Computed values

* Cu2SiO4 in No. 122, biaxial ε∥ = -0.8%, (001) plane: DFT (r2SCAN) calculated bandgap energy 0.00 eV
* C2H4FNS in No. 2, at a pressure of 2 GPa: HSE06+D3 calculated bandgap energy 3.89 eV
* ZnMn3Nb2O9 in No. 158: hybrid DFT (HSE06) calculated bandgap energy 3.23 eV
* cesium dodecaborate in No. 202: DFT (r2SCAN) calculated bandgap energy 5.92 eV
* TaV2W3 in No. 123: DFT (r2SCAN) calculated bandgap energy 0.00 eV
* CsRbAgBi in No. 11: hybrid DFT (HSE06) calculated bandgap energy 1.44 eV
* RbZnInAs2 in No. 12: HISS calculated bandgap energy 1.27 eV
* Ba2MgInZn2Ga4 in C222, -1.5% biaxial strain in the (001) plane, other dimensions held: TASK calculated bandgap energy 0.00 eV